With r2SCAN, we obtain for antimony substitutional impurity on the silicon site at the interface between SiO₂ and 4H-SiC(0001) (1.74×10¹⁴ atoms/cm²) (remark: includes band bending; an idealized interface; this method failed its lab check) a potential step from the dopant (rise of SiO2's bands against SiC's) of 0.14 eV.

With r2SCAN, we obtain for Cl as an interstitial at the interface of GeO2 on Ge(001) (1.55×10¹⁴ per cm²) (remark: another sort of site lies lower; a nearly equal site gives another shift; includes band bending; an idealized interface; this method failed its lab check) a potential step from the dopant (rise of GeO2's bands against Ge's) of 0.37 eV.